Simulation summary

Crystal	Space group	Case	Theory	Remark	Result	observed
K₃CoO₄	Pmmm	-	hybrid DFT (HSE06)	-	crystal density 2.41 g/cm³	-
indium monosulfide	-	2D form	HSE06@PBE	-	computed minimum direct band gap 2.847 eV	-
tantalum vanadium silicide (TaVSi)	P3m1	-	DFT (PBEsol)	doubtful	Fermi-surface average of vF 3.324 10⁵ m/s	-
lanthanum copper zinc phosphide (LaCuZnP₂)	P3m1	-	DFT (r2SCAN)	-	optical permittivity ε_opt 16.02; minimum optical phonon frequency at q = 0 74 1/cm; maximum zone-center phonon frequency with LO-TO splitting 339 1/cm	-
scandium niobium tungsten selenide (ScNb₃WSe₈)	P6₃/mmc	-	DFT (r2SCAN)	-	static dielectric constant 16.9	-
copper antimonide (Cu₆Sb)	P4/mmm	-	DFT (r2SCAN)	-	mean atomic volume 13.9 A^3/atom	-
rock-salt cesium iodide	-	-	DFT (PBEsol)	-	G_VRH 4.45 GPa; VRH-averaged elastic modulus E 11.63 GPa; single-crystal elastic constant C11 24.94 GPa; single-crystal elastic constant C12 2.59 GPa; single-crystal elastic constant C44 2.13 GPa	CsI (CsCl type, Pm-3m): shear modulus = 7.24 GPa (298 K, Hill average of measured single-crystal constants, ultrasonic pulse); CsI (cubic, Pm-3m): Young's modulus = 18 GPa (293 K, polycrystal average from single-crystal data)
AgNa₂SbS₃	Cm	-	DD-r2SCANH with spin-orbit coupling	-	DD-r2SCANH minimum direct gap minus fundamental gap 0.00 eV	-